Formula & Space group & Case & Functional & Peak of the defect's emission [eV] & Defect's classical barrier to capture [eV] \\
\hline
Ca3Si2O7 & P21/c & Ga on Si's site & r2SCAN, against HSE06's band edges & 2.93 & 1.60 \\